formula  space group  method  remark  net moment per formula unit [μB]
orthorhombic CaCdMn2Bi4 intermetallic  Pmm2, #25  r²SCAN  -  0.00
In2CrTe4  P-3m1  optB86b-vdW  the magnetic order is undecided  3.76
orthorhombic YCoSi2 (yttrium cobalt silicide)  Cmcm, #63  r²SCAN  -  0.00
BeAlB  F-43m  PBEsol  -  0.00
orthorhombic MnFeCo intermetallic  Pnma, #62  r²SCAN  -  8.2
trigonal Na2C13(BH4)  P3, #143  r²SCAN+rVV10  -  0.00
GaTeCl  P1  r²SCAN+D4  -  0.00
orthorhombic RbPaNpO6 (rubidium protactinium neptunium oxide)  Imma, #74  r²SCAN  -  0.00
monoclinic CdNpF6 (cadmium neptunium fluoride)  P21/m, #11  r²SCAN  the magnetic order is undecided  0.00
trigonal BaZr27Bi18N18 (barium zirconium bismuth nitride)  P3m1, #156  r²SCAN  -  0.00
triclinic Na16Li4H2(CH3)(CN2)8(NH2)  P1, #1  r²SCAN+rVV10  -  0.00
orthorhombic RuCoNi2 intermetallic  Imm2, #44  r²SCAN  another spin order may be lower  4.10
cubic Fe4PtPd intermetallic  F-43m, #216  BEEF-vdW  -  10.22
cubic HfFeCd4 intermetallic  F-43m, #216  HISS  not the ground state  1.51
orthorhombic Ba8Ga2Mg2O30OsSr2Ta2W3  Immm, #71  r²SCAN+U  -  0.00
MoRu2Co  P-6m2  LDA  another spin order may be lower  1.15
K4Ce3MnSe8  R-3m  r²SCAN+rVV10  -  7.00
rhombohedral Sc2Mn3Fe intermetallic  R-3m, #166  HSE06  other calculations of this phase find no net moment  12.76
Co5Ir  P4/mmm  LDA  another spin order may be lower  6.94
SeI3  C2/m  optB86b-vdW  -  0.00
MgZnS2  R3m  HSE06  -  0.00
Er(OH)Se  P213  r²SCAN+rVV10  4f moments left out  0.00
rhombohedral BiSb3Se6  R3m, #160  r²SCAN  -  0.00
hexagonal SrHgSn intermetallic  P63mc, #186  PBEsol  -  0.00
rhombohedral FeIn2Se4 (iron indium selenide)  R3m, #160  r²SCAN+rVV10  -  0.00
tetragonal TiInC (titanium indium carbide)  P4/nmm, #129  r²SCAN  -  0.00
triclinic BHgLiS5Zn2  P1, #1  r²SCAN+rVV10  -  0.00
tetragonal Ca2Sc2FeAl3 intermetallic  P4/mmm, #123  r²SCAN  -  2.4
cubic Fe5Al3 intermetallic  Im-3m, #229  PBEsol  -  4.38
orthorhombic VW3O8 (vanadium tungsten oxide)  Immm, #71  WC  another spin order may be lower  0.97
tetragonal BrCl2CsHg  P4/mmm, #123  r²SCAN+rVV10  -  0.00
monoclinic FeCo2Pt intermetallic  C2/m, #12  LDA  another spin order may be lower  5.99